{"formula": "CuLi2At3", "sg": "Cc", "xc": "r2SCAN+rVV10", "hull distance [meV per atom]": 43, "crystallographic density D_x [g/cm3]": 5.88, "formation enthalpy with spin-orbit coupling [eV per atom]": -0.609}